silver bismuth neptunium sulfide (Ag2Bi2NpS6) (C2/m, #12) by r2SCAN+rVV10 → Np-projected spin moment magnitude from a calculation with spin-orbit coupling 2.81 μ_B
Hf2CoNi intermetallic (P4/mmm, #123) by r2SCAN → ε2^inter(3 eV) 14, ε2^inter(5 eV) 13
Pd4PtAu4 intermetallic (I4/mmm, #139) by r2SCAN → elastic modulus c11 246 GPa, elastic modulus c12 130 GPa, elastic modulus c13 162 GPa, elastic modulus c33 219 GPa, elastic modulus c44 67.7 GPa, elastic modulus c66 29.6 GPa
La3Zn4Sn4 intermetallic (C2/m, #12) by r2SCAN → per-atom electron population of the occupied La(5d) states 2.4, mean energy of the filled lanthanum 5d states measured from the Fermi level -2.13 eV, per-atom electron population of the occupied La(4f) states 0.2, mean energy of the filled lanthanum 4f states measured from the Fermi level -1.53 eV, per-atom electron population of the occupied Zn(3d) states 9.9, mean energy of the filled zinc 3d states measured from the Fermi level -7.77 eV